Calculated properties

1. theta-Al2O3: DFT (PBE) cell volume V 192.7 Å³, number of formula units Z 4, volume per atom 9.633 Å³
2. rhombohedral Li4AgInSi2 (R-3m, rhombohedral): DFT (PBEsol) volume of the unit cell (hexagonal axes, Z = 3) 357.8 Å³
3. FePO4 (P2): r2SCAN meta-GGA volume of the unit cell (Z = 12) 1780 Å³
4. rosiaite (PbSb2O6): r2SCAN meta-GGA unit cell volume (9 atoms) 132.4 Å³
5. tetragonal Sc2Ti2Ni7Pd5 (I-42m, tetragonal): r2SCAN meta-GGA volume of the unit cell 427.7 Å³, number of atoms in the cell 32, volume per atom 13.37 Å³
6. orthorhombic Li2BaSi (Pmmn, orthorhombic): r2SCAN meta-GGA volume of the unit cell 197.9 Å³, number of formula units Z 2
7. monoclinic Y4BNS2 (P2/m, monoclinic): DFT-LDA volume of the unit cell (Z = 1) 143.7 Å³
8. tetragonal Mn2Rh (I4/mmm, tetragonal): r2SCAN meta-GGA unit cell volume (Z = 2) 84.60 Å³, volume per atom 14.10 Å³
9. tetragonal AgGeP2 (I-42d, tetragonal): r2SCAN+SOC unit-cell volume (Z = 4) 337.5 Å³
10. 1T-NiTe2 (P-3m1, trigonal): optB88-vdW unit cell volume 70.14 Å³, number of atoms in the cell 3
11. rhombohedral GeSbTe3 (R3m, rhombohedral): r2SCAN+rVV10 unit cell volume (hexagonal axes, 15 atoms) 451.7 Å³
12. ScAgTe2 (P-3m1): vdW-DF2 unit cell volume 120.6 Å³, number of formula units Z 1
13. orthorhombic Cd4HgSeTe4 (Imm2, orthorhombic): r2SCAN meta-GGA cell volume 680.0 Å³, number of atoms in the cell 20
14. CaTi3N4 (R-3m): r2SCAN meta-GGA unit cell volume (hexagonal axes, Z = 3) 250.1 Å³
15. Zr2N2S (P63/mmc): DFT (PBEsol) volume of the conventional unit cell (Z = 2) 142.1 Å³
16. rhombohedral MgIn2Se4 (R-3m, rhombohedral): PET-OMAD-S+D3(BJ) (machine-learned potential) cell volume V (hexagonal axes) 540.5 Å³, number of atoms in the cell 21, volume per atom 25.74 Å³
17. monoclinic MgRuO4 (P2/c, monoclinic): AM05 cell volume (12 atoms) 129.9 Å³
18. Cd6S4TeSe (Cm): PET-MAD-S 1.6 (machine-learned potential) unit cell volume (Z = 2) 528.1 Å³
19. Fe2GaAsO6 (R3): PBE+U unit-cell volume (hexagonal axes) 329.7 Å³, number of formula units Z 3, volume per atom 10.99 Å³
20. monoclinic Ge2Sb2Se2Te3 (Cm, monoclinic): DFT-LDA unit cell volume (Z = 2) 496.2 Å³, volume per atom 27.57 Å³
21. tetragonal Ti4NiRh (P4/mmm, tetragonal): SevenNet-0 (machine-learned potential) volume of the conventional unit cell (6 atoms) 90.41 Å³
22. Ba3SrO3 (Pmmn): r2SCAN meta-GGA conventional cell volume 1914 Å³, number of formula units Z 10, volume per atom 27.34 Å³
23. triclinic BiPd2O4 (P-1, triclinic): r2SCAN meta-GGA volume of the conventional unit cell (Z = 2) 180.7 Å³
24. monoclinic Ba2Sr(BO3)2 (C2/c, monoclinic): r2SCAN0 unit cell volume 670.1 Å³, number of atoms in the cell 44